Simulation summary

crystal	space group	system	method	result
half-Heusler PtGdSb	-	at 600 K	r2SCAN	lattice heat conductivity 1.9 W/m-K; isotopically pure κph 1.9 W/m-K; lattice contribution to the thermal conductivity with 100 nm grains 1.4 W/m-K; lattice thermal diffusivity αL 1.1 mm²/s; isochoric heat capacity Cv 1.69 MJ/(m³ K); heat-capacity-weighted anharmonic linewidth-to-frequency ratio in percent 3.3
AlCdCe3S7	P6_3	at 300 K	r2SCAN	lattice heat conductivity 1.3 W/m-K; isotopically pure κph 1.3 W/m-K; lattice contribution to the thermal conductivity with 100 nm grains 0.99 W/m-K; lattice thermal diffusivity αL 0.79 mm²/s; isochoric heat capacity Cv 1.65 MJ/(m³ K); heat-capacity-weighted anharmonic linewidth-to-frequency ratio in percent 3.3
Ga5AgSe8	P-42m	at 600 K	r2SCAN+rVV10	a-axis lattice thermal conductivity 1.8 W/m-K; LTC along the b-axis 1.8 W/m-K; c-axis phonon thermal conductivity kph 0.52 W/m-K
HfS3	P21/m	at 300 K	r2SCAN+rVV10	lattice heat conductivity 12 W/m-K; isotopically pure κph 12 W/m-K; lattice contribution to the thermal conductivity with 100 nm grains 6.3 W/m-K; lattice thermal diffusivity αL 6.9 mm²/s; isochoric heat capacity Cv 1.80 MJ/(m³ K); heat-capacity-weighted anharmonic linewidth-to-frequency ratio in percent 1.3